DFT results

Task: estimate the r2SCAN meta-GGA result for Nb$_{4}$GaS$_{8}$ in #160.
Answer: cell volume (hexagonal axes, 39 atoms) 761.7 Å³

Task: estimate the r²SCAN+rVV10 result for TaCr$_{3}$K$_{3}$Se$_{8}$ in #166.
Answer: cell volume (hexagonal axes) 1105 Å³, number of atoms in the cell 45 and volume per atom 24.56 Å³

Task: estimate the r2SCAN meta-GGA result for RhLiKRbH$_{6}$ in #156.
Answer: cell volume 144.9 Å³ and number of atoms in the cell 10

Q: What does r2SCAN meta-GGA give for Ga$_{3}$PdSr$_{2}$ in #187?
A: The cell volume (6 atoms) is 151.4 Å³.

Task: estimate the r2SCAN meta-GGA result for ZrNb3Al2C2 in Cm.
Answer: cell volume 725.3 Å³ and number of atoms in the cell 48

Q: What does HSE06 hybrid DFT give for YLuB2 in P-1?
A: The cell volume (8 atoms) is 141.3 Å³.

Q: What does r2SCAN meta-GGA give for V4W3Al in Im-3m?
A: The cell volume (Z = 2) is 229.4 Å³.

Q: What does DFT-LDA give for Pt5In in P-62m?
A: The cell volume is 92.94 Å³ and the number of atoms in the cell is 6.

Task: estimate the r²SCAN+rVV10 result for Cd$_{2}$CoB$_{2}$F$_{14}$ in #147.
Answer: cell volume 224.8 Å³ and number of atoms in the cell 19

Task: estimate the SevenNet-0 (machine-learned potential) result for InSeO3F in P-1.
Answer: cell volume 187.2 Å³, number of formula units Z 2 and volume per atom 15.60 Å³

Task: estimate the DFT (PBEsol) result for NaBeB3O6 in C2221.
Answer: cell volume 488.0 Å³ and number of formula units Z 4

Task: estimate the r2SCAN meta-GGA result for Bi$_{3}$GaIn$_{2}$ in #10.
Answer: cell volume (6 atoms) 171.7 Å³

Task: estimate the HSE06 hybrid DFT result for BaMgAu2Zn in F222.
Answer: cell volume 487.6 Å³ and number of atoms in the cell 20

Q: What does DFT (PBEsol) give for Ti3CrC4 in Cmmm?
A: The cell volume is 151.2 Å³, the number of atoms in the cell is 16 and the volume per atom is 9.450 Å³.

Q: What does PET-MAD-S 1.6 (machine-learned potential) give for Pb$_{2}$SrSiCl$_{2}$ in #12?
A: The cell volume is 386.3 Å³ and the number of formula units Z is 2.

Task: estimate the optB88-vdW result for CaRuZn2 in P4/mmm.
Answer: cell volume 69.79 Å³ and number of formula units Z 1